Calculated properties

| Compound | Space group | Case | Method | Remark | Result |
|---|---|---|---|---|---|
| Na2Te4O9 | P-1 | - | HSE06 hybrid DFT | - | calculated band gap 4.2 eV |
| Li2Sr2Sn3 intermetallic | Cmcm, No. 63 | - | r2SCAN meta-GGA | - | calculated band gap 0.0 eV |
| CaSn5 | P6/mmm | - | r2SCAN meta-GGA | - | unscreened plasma energy of free electrons 6.98 eV; least unscreened plasma energy over polarisations 5.35 eV; lowest plasmon 13.02 eV; plasmonic quality −ε1/ε2 at 633 nm 1.1; sunlight absorbed by an opaque piece 20 %; daylight through a 10 nm film 14 % |
| Tl3(SeO4)2 | R-3m, No. 166 | - | r2SCAN+rVV10 | - | absorption of a small sphere in water (400 to 700 nm) 2.0 μm²/μm³; absorption of a small sphere in water (700 to 1350 nm) 1.0 μm²/μm³ |
| KYbBi | P4/nmm | - | r2SCAN+rVV10 | - | energy above hull 3 meV/atom; cohesive energy 2.69 eV/atom; density 5.96 g/cm³; formation energy with spin-orbit coupling -0.751 eV/atom |
| C12H30I4N2 | C2/m, No. 12 | at 1.5 GPa | DFT (PBEsol) | - | calculated band gap 2.1 eV |
| yttrium nickel gold germanide (Y2Ni4AuGe3) | P-4m2, No. 115 | - | r2SCAN meta-GGA | - | colour CIELAB (L*) 79; colour CIELAB (a*) -3; colour CIELAB (b*) 11; colour CIELAB (C*) 11 |
| glassy Zr-doped Ga2O3 (17 cation % Zr) | - | - | r2SCAN+rVV10 | a learned potential made the glass | density 5.26 g/cm³ |
| L10 CoNi | P4/mmm | (100) surface, ending in Co over Ni | r2SCAN meta-GGA | - | work function 4.3 eV |
| Ti5AuAl2 intermetallic | I4/mmm, No. 139 | - | r2SCAN meta-GGA | - | states at Fermi level with spin-orbit coupling 0.70 per eV per atom |
| ordered TiGe0.125Si0.875 | P-1, No. 2 | 2p core orbital of silicon, reference: silicon, in space group 227 | r2SCAN meta-GGA | - | binding energy from the Fermi level 98.69 eV; binding energy shift -0.10 eV; initial state part of the shift 0.13 eV; screening part of the shift -0.23 eV |
| sodium lead iodide (Na2PbI4) | Cmmm, No. 65 | - | r2SCAN shifted to the HSE06 gap with spin–orbit coupling | - | onset of direct absorption at 1 per μm 3.04 eV; calculated onset above band gap 0.13 eV; onset of direct absorption at 10 per μm 3.14 eV; direct absorption at 589 nm 0.00 per μm; efficiency of an ideal solar cell 0.5 μm thick by direct absorption 4.0 % |
| ZnIn2As2Te | Imm2, No. 44 | (100) face | r2SCAN meta-GGA | - | surface energy 0.5 J/m2 |
| C6H4AgN5 | P-1, No. 2 | mobile electrons | HSE06 with spin–orbit coupling | The electrons are so heavy that they may hop rather than move in bands, which the calculation assumes | Seebeck coefficient at 600 K (doping 1e+18 per cm³) -745 μV/K; Seebeck coefficient at 600 K (doping 1e+19 per cm³) -547 μV/K; Seebeck coefficient at 600 K (doping 1e+20 per cm³) -348 μV/K; Seebeck coefficient at 600 K (doping 1e+21 per cm³) -144 μV/K |
| Pb2(BO3)Br | P321, No. 150 | T = 300 K | r2SCAN meta-GGA | - | frequency below which heat is carried (50%) 36 cm-1 |
| Sr2ZrTiO6 | P4mm | - | MACE-MPA-0 (machine-learned potential) | - | volume 14 Å³/atom |